Calculations on Ti_i in ordered Hf0.75Ti0.25O2 (P-1, triclinic) with HSE06 yield a ZPL energy for electron capture by the +4 charge state of 2.61 eV, a lattice reorganization energy λ (e⁻ capture, initial q = +4) of 1.13 eV, an average vibrational quantum for electron capture by a centre of charge +4 of 74 meV, a peak emission energy Eem for electron capture at charge +4 (if radiative) of 1.48 eV and a photoluminescence linewidth at 300 K for recombination of a conduction-band electron with the defect in charge state +4 of 0.72 eV. Calculations on Ir5Ta (P2/m, monoclinic) with LDA yield an electronic DOS in a window of about ±0.4 eV centered on the Fermi energy of 0.686 states/eV per atom. Calculations on Co2Ni2Ga (R-3m) with r²SCAN yield a L* of 81, an a* of 2, a b* of 3 and a C* of 4. Calculations on MoSr2OS3 (Pc, monoclinic) with r²SCAN yield a magnetization M of 0.00 μ_B/atom. Calculations on Zn5Ag7Sr (Imm2, orthorhombic) with r²SCAN yield a L* of 91, an a* of 0.00, a b* of 3 and a C* of 3. With r2SCAN+rVV10, we obtain for C24H28B2N16O2Sr (P-1, triclinic) a mean Bader basin volume V_Bader of Sr of 18.4 Å^3, a mean Bader basin volume V_Bader of B of 1.4 Å^3, a mean Bader basin volume V_Bader of C of 10.3 Å^3, a mean Bader basin volume V_Bader of O of 21.1 Å^3, a mean Bader basin volume V_Bader of N of 14.4 Å^3 and a mean Bader basin volume V_Bader of H of 5.8 Å^3. Calculations on ordered CuAlTe0.5Se1.5 (C2, monoclinic) with HSE06 yield a calculated direct band gap of 2.12 eV, a density of 4.86 g/cc and a formation energy ΔEcp relative to the most competing phases of 15 meV/atom. With MS2, we obtain for α-KYbW an E_form of -2.49 eV per atom. Calculations on In2Se3 (diindium triselenide) (C2/m, monoclinic) (absolute temperature 300 K) with r2SCAN+rVV10 yield a percentage ratio of third-order to harmonic forces under classical thermal sampling of 21, a percent 4-phonon contribution to τ⁻¹ of heat-carrying phonons of 12 and a percentage contribution of tunneling to thermal conductivity of 29. With r²SCAN, we obtain for Sc2TaB6 (P6/mmm) a density of 6.44 g/cc, a cohesive energy of 6.83 eV per atom and a density of states at the Fermi energy of 0.167 per eV per atom. With r²SCAN, we obtain for FeHgC4N4S4 (I-4, tetragonal) a magnetization M of 0.29 μ_B/atom. Calculations on NaFeO6Br (P312) with LDA+U yield an average volume per atom of 11.1 Å³ per atom.